Computed values

DFT-r2SCAN run on Mn2V2C in P4/nmm finished: unit cell volume = 117.4 Å³, number of formula units Z = 2
r2SCANh run on SnZn7Hg8O16 in C2/m finished: unit cell volume = 874.2 Å³, number of atoms in the cell = 64
rMS-RPBEl run on ZrAl2 in P6/mmm finished: unit cell volume (3 atoms) = 54.56 Å³, volume per atom = 18.19 Å³
vdW-DF3-opt1 run on AlGa2N3 in P3m1 finished: unit cell volume = 66.89 Å³, number of formula units Z = 1
DFT-r2SCAN run on HfScSb in I4/mmm finished: unit cell volume (12 atoms) = 272.3 Å³, volume per atom = 22.69 Å³
PBE+D3(BJ) run on ReMo2TaS8 in Imm2 finished: unit cell volume (24 atoms) = 419.6 Å³, volume per atom = 17.48 Å³
DFT-PBEsol run on MnCr2As3 in P-3m1 finished: unit cell volume = 182.7 Å³, number of atoms in the cell = 12
DFT-r2SCAN run on beta-GaO2H finished: unit cell volume = 63.28 Å³, number of atoms in the cell = 8